DFT results

| Formula | Space group | Case | Method | Remark | Result |
|---|---|---|---|---|---|
| ZrS2 | R-3m | holes | HSE06 with spin–orbit coupling | - | highest power factor normalised by the relaxation time at 300 K 11 ×10¹⁰ W/(m K² s); highest power factor normalised by the relaxation time at 600 K 28 ×10¹⁰ W/(m K² s); highest power factor normalised by the relaxation time at 900 K 49 ×10¹⁰ W/(m K² s) |
| monoclinic Ge2SiO6 | C2/c | conduction-band electrons | r2SCAN with spin–orbit coupling | - | highest power factor normalised by the relaxation time at 300 K 2.9 ×10¹⁰ W/(m K² s); highest power factor normalised by the relaxation time at 600 K 8.1 ×10¹⁰ W/(m K² s); highest power factor normalised by the relaxation time at 900 K 14 ×10¹⁰ W/(m K² s) |
| monoclinic SrBiO3 | P21/c | conduction-band electrons | r2SCAN with spin–orbit coupling | The undoped crystal's own electrons and holes change the coefficient by 10 μV/K or more up to 10¹⁸ per cm³ at 600 K and up to 10¹⁹ at 900 K, and the second set's often at heavier doping and lower temperature too. Those values hang on the gap, and on giving electrons and holes the same relaxation time. r2SCAN usually makes a gap too narrow. HSE06 gives these bands a gap of 1.06 eV | maximum power factor per unit relaxation time (PF/τ) for Seebeck magnitudes ≥ 100 μV/K at 300 K 3.2 ×10¹⁰ W/(m K² s); maximum power factor per unit relaxation time (PF/τ) for Seebeck magnitudes ≥ 100 μV/K at 600 K 20 ×10¹⁰ W/(m K² s) |
| orthorhombic AlPS4 | P222 | hole-type charge carriers | r2SCAN with spin–orbit coupling | - | highest power factor normalised by the relaxation time at 300 K 5.1 ×10¹⁰ W/(m K² s); highest power factor normalised by the relaxation time at 600 K 11 ×10¹⁰ W/(m K² s); highest power factor normalised by the relaxation time at 900 K 15 ×10¹⁰ W/(m K² s) |
| monoclinic Ba2GeO2S2 | P21/m | conduction-band electrons | r2SCAN with spin–orbit coupling | - | maximum power factor per unit relaxation time (PF/τ) for Seebeck magnitudes ≥ 100 μV/K at 300 K 3.9 ×10¹⁰ W/(m K² s); maximum power factor per unit relaxation time (PF/τ) for Seebeck magnitudes ≥ 100 μV/K at 600 K 12 ×10¹⁰ W/(m K² s); maximum power factor per unit relaxation time (PF/τ) for Seebeck magnitudes ≥ 100 μV/K at 900 K 29 ×10¹⁰ W/(m K² s) |
| orthorhombic Sc2GeS4 | Pnma | hole-type charge carriers | r2SCAN with spin–orbit coupling | - | highest power factor normalised by the relaxation time at 300 K 3.5 ×10¹⁰ W/(m K² s); highest power factor normalised by the relaxation time at 600 K 8.9 ×10¹⁰ W/(m K² s) |
| GeSe | R-3m | holes | HSE06 with spin–orbit coupling | - | highest power factor normalised by the relaxation time at 300 K 5.0 ×10¹⁰ W/(m K² s); highest power factor normalised by the relaxation time at 600 K 11 ×10¹⁰ W/(m K² s); highest power factor normalised by the relaxation time at 900 K 18 ×10¹⁰ W/(m K² s) |
| tetragonal spinel Zn2GeO4 | - | hole-type charge carriers | HSE06 with spin–orbit coupling | - | highest power factor normalised by the relaxation time at 300 K 27 ×10¹⁰ W/(m K² s); highest power factor normalised by the relaxation time at 600 K 47 ×10¹⁰ W/(m K² s); highest power factor normalised by the relaxation time at 900 K 50 ×10¹⁰ W/(m K² s) |
| triclinic Rb2H7P3O9 | P-1 | conduction-band electrons | r2SCAN with spin–orbit coupling | - | highest power factor normalised by the relaxation time at 300 K 5.6 ×10¹⁰ W/(m K² s); highest power factor normalised by the relaxation time at 600 K 8.2 ×10¹⁰ W/(m K² s); highest power factor normalised by the relaxation time at 900 K 8.3 ×10¹⁰ W/(m K² s) |
| cassiterite (SnO2) | - | conduction-band electrons | HSE06 with spin–orbit coupling | - | highest power factor normalised by the relaxation time at 300 K 2.0 ×10¹⁰ W/(m K² s); highest power factor normalised by the relaxation time at 600 K 5.5 ×10¹⁰ W/(m K² s); highest power factor normalised by the relaxation time at 900 K 10 ×10¹⁰ W/(m K² s) |
| Ca2CrN3 | P-1 | electrons | r2SCAN with spin–orbit coupling | The undoped crystal's own electrons and holes change the coefficient by 10 μV/K or more up to 10¹⁹ per cm³ at 900 K, and the second set's often at heavier doping and lower temperature too. Those values hang on the gap, and on giving electrons and holes the same relaxation time. r2SCAN usually makes a gap too narrow. HSE06 gives these bands a gap of 2.04 eV | highest power factor normalised by the relaxation time at 300 K 12 ×10¹⁰ W/(m K² s); highest power factor normalised by the relaxation time at 600 K 25 ×10¹⁰ W/(m K² s); highest power factor normalised by the relaxation time at 900 K 31 ×10¹⁰ W/(m K² s) |
| orthorhombic C6H12Cl2GeSe2 | Cmc21 | hole-type charge carriers | r2SCAN with spin–orbit coupling | - | highest power factor normalised by the relaxation time at 300 K 43 ×10¹⁰ W/(m K² s); highest power factor normalised by the relaxation time at 600 K 66 ×10¹⁰ W/(m K² s); highest power factor normalised by the relaxation time at 900 K 79 ×10¹⁰ W/(m K² s) |
| NaMgSb | P4/nmm | electrons | HSE06 with spin–orbit coupling | - | highest power factor normalised by the relaxation time at 300 K 9.9 ×10¹⁰ W/(m K² s); highest power factor normalised by the relaxation time at 600 K 31 ×10¹⁰ W/(m K² s); highest power factor normalised by the relaxation time at 900 K 59 ×10¹⁰ W/(m K² s) |
| Zn3Al2SeS5 | R3 | holes | HSE06 with spin–orbit coupling | - | highest power factor normalised by the relaxation time at 300 K 10 ×10¹⁰ W/(m K² s); highest power factor normalised by the relaxation time at 600 K 21 ×10¹⁰ W/(m K² s); highest power factor normalised by the relaxation time at 900 K 29 ×10¹⁰ W/(m K² s) |
| orthorhombic BaGeO3 | - | conduction-band electrons | HSE06 with spin–orbit coupling | - | highest power factor normalised by the relaxation time at 300 K 2.7 ×10¹⁰ W/(m K² s); highest power factor normalised by the relaxation time at 600 K 7.5 ×10¹⁰ W/(m K² s); highest power factor normalised by the relaxation time at 900 K 14 ×10¹⁰ W/(m K² s) |
| rhombohedral Ag3VSe3S | R3m | conduction-band electrons | r2SCAN with spin–orbit coupling | The undoped crystal's own electrons and holes change the coefficient by 10 μV/K or more up to 10¹⁹ per cm³ at 600 K and up to 10²⁰ at 900 K, and the second set's often at heavier doping and lower temperature too. Those values, of which some even have their sign reversed, hang on the gap, and on giving electrons and holes the same relaxation time. r2SCAN usually makes a gap too narrow. HSE06 gives these bands a gap of 1.53 eV; The electrons are so heavy that they may hop rather than move in bands, which the calculation assumes | highest power factor normalised by the relaxation time at 300 K 26 ×10¹⁰ W/(m K² s); highest power factor normalised by the relaxation time at 600 K 30 ×10¹⁰ W/(m K² s); highest power factor normalised by the relaxation time at 900 K 28 ×10¹⁰ W/(m K² s) |
| monoclinic HfTiS6 | Pm | conduction-band electrons | r2SCAN with spin–orbit coupling | The undoped crystal's own electrons and holes change the coefficient by 10 μV/K or more up to 10¹⁹ per cm³ at 900 K, and the second set's often at heavier doping and lower temperature too. Those values hang on the gap, and on giving electrons and holes the same relaxation time. r2SCAN usually makes a gap too narrow. HSE06 gives these bands a gap of 1.46 eV | highest power factor normalised by the relaxation time at 300 K 8.2 ×10¹⁰ W/(m K² s); highest power factor normalised by the relaxation time at 600 K 17 ×10¹⁰ W/(m K² s); highest power factor normalised by the relaxation time at 900 K 24 ×10¹⁰ W/(m K² s) |
| orthorhombic BaCaMgSbP | Cmc21 | hole-type charge carriers | r2SCAN with spin–orbit coupling | The undoped crystal's own electrons and holes change the coefficient by 10 μV/K or more up to 10¹⁸ per cm³ at 900 K, and the second set's often at heavier doping and lower temperature too. Those values hang on the gap, and on giving electrons and holes the same relaxation time. r2SCAN usually makes a gap too narrow. HSE06 gives these bands a gap of 1.19 eV | highest power factor normalised by the relaxation time at 300 K 7.0 ×10¹⁰ W/(m K² s); highest power factor normalised by the relaxation time at 600 K 16 ×10¹⁰ W/(m K² s); highest power factor normalised by the relaxation time at 900 K 27 ×10¹⁰ W/(m K² s) |
| monoclinic Rb3VO(CO3)(O2)2 | Cm | hole-type charge carriers | HSE06 with spin–orbit coupling | The holes are so heavy that they may hop rather than move in bands, which the calculation assumes | highest power factor normalised by the relaxation time at 300 K 2.5 ×10¹⁰ W/(m K² s); highest power factor normalised by the relaxation time at 600 K 1.5 ×10¹⁰ W/(m K² s); highest power factor normalised by the relaxation time at 900 K 1.2 ×10¹⁰ W/(m K² s) |
| monoclinic SnNbF7 | P21/m | conduction-band electrons | r2SCAN with spin–orbit coupling | The electrons are so heavy that they may hop rather than move in bands, which the calculation assumes | highest power factor normalised by the relaxation time at 300 K 9.2 ×10¹⁰ W/(m K² s); highest power factor normalised by the relaxation time at 600 K 9.2 ×10¹⁰ W/(m K² s); highest power factor normalised by the relaxation time at 900 K 7.3 ×10¹⁰ W/(m K² s) |
| rhombohedral K2LiAlH6 | R-3m | conduction-band electrons | r2SCAN with spin–orbit coupling | - | highest power factor normalised by the relaxation time at 300 K 2.8 ×10¹⁰ W/(m K² s); highest power factor normalised by the relaxation time at 600 K 7.8 ×10¹⁰ W/(m K² s); highest power factor normalised by the relaxation time at 900 K 14 ×10¹⁰ W/(m K² s) |
| cubic Hf3GeO8 | P-43m | conduction-band electrons | r2SCAN with spin–orbit coupling | - | highest power factor normalised by the relaxation time at 300 K 9.8 ×10¹⁰ W/(m K² s); highest power factor normalised by the relaxation time at 600 K 23 ×10¹⁰ W/(m K² s); highest power factor normalised by the relaxation time at 900 K 31 ×10¹⁰ W/(m K² s) |
| Sb2Se2S | R-3m | electrons | r2SCAN with spin–orbit coupling | The undoped crystal's own electrons and holes change the coefficient by 10 μV/K or more up to 10¹⁸ per cm³ at 300 K, up to 10¹⁹ at 600 K and up to 10¹⁹ at 900 K, and the second set's often at heavier doping and lower temperature too. Those values, of which some even have their sign reversed, hang on the gap, and on giving electrons and holes the same relaxation time. r2SCAN usually makes a gap too narrow. HSE06 gives these bands a gap of 0.18 eV | maximum power factor per unit relaxation time (PF/τ) for Seebeck magnitudes ≥ 100 μV/K at 300 K 1.3 ×10¹⁰ W/(m K² s) |
| monoclinic C14H16N14Zn | C2/m | hole-type charge carriers | r2SCAN with spin–orbit coupling | The holes are so heavy that they may hop rather than move in bands, which the calculation assumes | highest power factor normalised by the relaxation time at 300 K 4.5 ×10¹⁰ W/(m K² s); highest power factor normalised by the relaxation time at 600 K 3.6 ×10¹⁰ W/(m K² s); highest power factor normalised by the relaxation time at 900 K 3.0 ×10¹⁰ W/(m K² s) |